The (11-20) surface of BaFeTeO6 in P312 (7.6 Å film) was studied in HISS (remark: doubtful), where its surface electron affinity χ equals 6.92 eV.

Within DFT-HSE06, the (0001) face of TiMn2S6 in P-3m1 (top layer S, then Mn, S and S, from the bulk band edges) is found to have a surface electron affinity χ of 5.56 eV.

The (110) surface of In2PBi in I-42d (4.5 Å film) was studied in DFT-PBEsol, where its surface electron affinity χ equals 3.57 eV.

The (110) face of Cd2OTe in I-42d (d_slab = 6.1 Å) was studied in r2SCAN+rVV10, where its surface electron affinity χ equals 4.26 eV.

Within DFT-HSE06, the (001) face of Ti4Sr3BaO12 in P4/mmm (top layer TiO2, then SrO, TiO2, SrO, TiO2 and SrO, from the bulk band edges) is found to have a surface electron affinity χ of 3.86 eV.

The (100) face of HgAg2SiSe2S2 in C2 (top layer a half-occupied layer of Ag, then Se, from the bulk band edges) was studied in DFT-HSE06, where its surface electron affinity χ equals 4.22 eV.

Within r2SCAN+SOC, the (001) face of SrGeN2 in P21/c (d_slab = 10.5 Å) is found to have a surface electron affinity χ of 1.47 eV.

Within DFT-r2SCAN, the (11-20) face of In2Cd2O5 in R3m (d_slab = 5.3 Å) is found to have a surface electron affinity χ of 4.64 eV.